First-principles data

Task: estimate the DFT-r2SCAN result for Sc<sub>2</sub>In<sub>3</sub>N<sub>5</sub> in No. 44.
Answer: unit cell volume 302.2 Å³ and number of formula units Z 2

Q: What does DFT-PBE give for BaAl<sub>2</sub>ZrSe<sub>6</sub> in No. 121?
A: The cell volume is 477.9 Å³ and the number of formula units Z is 2.

Q: What does rVV10 give for Pb3Zn2Te5 in R3m?
A: The unit cell volume (hexagonal axes) is 1029 Å³ and the number of atoms in the cell is 30.

Task: estimate the GFN1-xTB (tight binding) result for cubic gallium(III) arsenide.
Answer: cell volume V (Z = 4) 193.1 Å³

Task: estimate the SOGGA result for In6NPSb4 in Pmm2.
Answer: volume of the conventional unit cell (Z = 1) 343.1 Å³ and volume per atom 28.59 Å³

Q: What does r2SCAN+rVV10 give for cesium hexafluorohafnate in No. 164?
A: The unit-cell volume (9 atoms) is 169.0 Å³.

Task: estimate the DFT (LDA) result for perovskite-type rubidium niobate in No. 38.
Answer: unit cell volume (Z = 2) 129.3 Å³

Task: estimate the DFT-PBEsol result for Rb<sub>2</sub>Li<sub>2</sub>Zn<sub>2</sub>Te<sub>3</sub>S in No. 5 (remark: doubtful: it relaxed to a cell whose proportions differ from the given one's by over 8%).
Answer: cell volume V 539.9 Å³ and number of formula units Z 2